Within DFT-r2SCAN, Pd4AgTe (P21/m) is found to have an elastic constant (C46) of -1.8 GPa.

Within DFT-HSE06, CaLa2ZnTi2O9 (P21/c) (remark: without LO-TO splitting) is found to have a highest zone-center phonon of 759 cm⁻¹.

Na3Mg2NpS6 (C2/m) was studied in DFT-r2SCAN, where its electron effective mass equals 6.60 electron masses.

Within r2SCAN shifted to the HSE06 gap, Zn2OF2 (Ibam) is found to have a refractive index at long wavelengths of 1.67, an electronic permittivity of 2.79, a refractive index at 589 nm of 1.69, a birefringence at long wavelengths of 0.025, a birefringence at 589 nm of 0.027 and a Abbe number of 35.

SrTa2O6 (P-31m) was studied in DFT-r2SCAN, where its formation energy equals -3.26 eV per atom.

Within SevenNet-0 (machine-learned potential), YAg5 (C2/m) is found to have a volume of 20.0 Å³ per atom.

Within DFT-r2SCAN, Hf4TiIn3 (P4/mmm) is found to have an interband ε2 (3 eV) of 15 and an interband ε2 (5 eV) of 10.

Within LAK, MgSc2Zr (P4mm) is found to have a volume of 24.6 Å³ per atom.

HfAu2Zn (Fm-3m) was studied in DFT-r2SCAN, where its interband ε2 (0.5 eV) equals 25, its interband ε2 (0.75 eV) equals 31, its interband ε2 (1 eV) equals 29, its interband ε2 (1.25 eV) equals 24, its interband ε2 (1.5 eV) equals 20 and its interband ε2 (2 eV) equals 10.

Within DFT-HSE06, a sheet of CrS2 (remark: not the ground state) is found to have a largest spin moment on one atom of 2.795 μB.

Rb2Po (Fm-3m) was studied in r2SCAN+rVV10, where its energy above hull equals 9 meV/atom, its cohesive energy equals 2.43 eV/atom, its density equals 3.90 g/cm³ and its formation energy with spin-orbit coupling equals -0.994 eV/atom.

Within r2SCAN with spin–orbit coupling, conduction electrons in Sr4Sn4O11 (P1) is found to have a Seebeck coefficient at 900 K (doping 1e+18 per cm³) of -715 μV/K, a Seebeck coefficient at 900 K (doping 1e+19 per cm³) of -517 μV/K, a Seebeck coefficient at 900 K (doping 1e+20 per cm³) of -321 μV/K and a Seebeck coefficient at 900 K (doping 1e+21 per cm³) of -135 μV/K.

Ba2SrF8 (C2/m) was studied in DFT-r2SCAN, where its field gradient Vzz (Ba) equals 8.39 ×10²¹ V/m², its field gradient's asymmetry (Ba) equals 0.25, its quadrupole coupling size (Ba) equals 47.9 MHz, its highest NQR line (Ba) equals 24.2 MHz, its field gradient Vzz (Sr) equals -4.63 ×10²¹ V/m² and its field gradient's asymmetry (Sr) equals 0.84.

Within r2SCAN+U, CrVMoO7 (P-1) (absolute temperature 300 K) is found to have an isochoric heat capacity of 2.13 MJ/(m³ K).

Within DFT-r2SCAN, HfRh6In5 (Cmmm) is found to have a volume of 16.5 Å³ per atom.

Within r2SCAN with HSE06 band edges, Ca vacancy in NaCa2Si3O8(OH) (P-1) (site 2i at 0.36 0.42 0.15) is found to have a zero phonon line (electron capture at charge -1) of 3.81 eV, a relaxation energy (electron capture at charge -1) of 1.29 eV, a mean phonon energy (electron capture at charge -1) of 82 meV, a lower bound on the Huang Rhys factor (electron capture at charge -1) of 15.8, a classical barrier to nonradiative capture (electron capture at charge -1) of 1.23 eV and an emission peak if radiative (electron capture at charge -1) of 2.52 eV.